| compound | space group | functional | computed band gap Eg [eV] |
|---|---|---|---|
| CaZnSeTe | No. 160 | HSE06 | 1.1 |